Crystal & Space group & Theory & r²SCAN energy gap with spin-orbit interaction [eV] & observed \\
\hline
Ag(NH3)Br & P21/m & r2SCAN with spin–orbit coupling & 2.71 & - \\
rhombohedral Ba$_3$Ga$_2$(HPO$_3$)$_6$ & R$\bar{3}$, #148 & r2SCAN with spin–orbit coupling & 6.02 & - \\
rhombohedral LiTl$_2$Rh$_3$F$_{12}$ & R$\bar{3}$m, #166 & r2SCAN with spin–orbit coupling & 1.59 & - \\
triclinic MgAl$_2$(AsO$_4$)$_2$(OH)$_2$·8H$_2$O & P$\bar{1}$, #2 & r2SCAN with spin–orbit coupling & 5.04 & - \\
hexagonal gallium monosulfide & - & r2SCAN with spin–orbit coupling & 1.94 & band gap 2.5 eV \\
triclinic SrAg$_2$PdCl$_6$ & P1, #1 & r2SCAN with spin–orbit coupling & 1.36 & - \\
monoclinic Ba$_4$WN$_4$Cl$_2$ & P2$_1$/m, #11 & r2SCAN with spin–orbit coupling & 2.77 & - \\
tetragonal Cs$_2$HgAlBr$_5$ & I4mm, #107 & r2SCAN with spin–orbit coupling & 3.49 & - \\